Crystal	Space group	Functional	C_abs/V of a small sphere in water (400–700 nm) [μm²/μm³]	C_abs/V of a small sphere in water (700–1350 nm) [μm²/μm³]
rhombohedral HoAl3	R-3m, no. 166	DFT-r2SCAN	10	4.2
TaRuPdPt	Pmmm	DFT-r2SCAN	8.0	2.9
rhombohedral Ir3Zn2Ga2	R-3m, no. 166	DFT-r2SCAN	23	4.2
BaSn2P2	R-3m	r2SCAN+rVV10	7.1	1.9
tetragonal ScCmO4	P4/mmm, no. 123	DFT-r2SCAN	18	14
monoclinic Y3Ni2Ga4	C2/m, no. 12	DFT-r2SCAN	19	5.3
rhombohedral YAu4GaAl2	R-3m, no. 166	DFT-r2SCAN	14	3.9
ScAg2Au	Pmmn	DFT-r2SCAN	21	6.8
Ti2VNi9	P4/mmm	DFT-r2SCAN	7.3	2.0
hexagonal YPd3AuB	P6/mmm, no. 191	DFT-r2SCAN	21	4.7
LaAgAs2	Fmm2	DFT-r2SCAN	9.7	4.7
orthorhombic Ca3Ga2Ge2	Immm, no. 71	DFT-r2SCAN	10	5.7
rhombohedral Ba2Mg17	R-3m, no. 166	DFT-r2SCAN	12	2.9
tetragonal VFe6Al	P4/mmm, no. 123	DFT-r2SCAN	11	4.8
Ca2MgZn4In3	P-4m2	DFT-r2SCAN	16	7.0
LaRu2RhB2	Cmmm	DFT-r2SCAN	12	5.6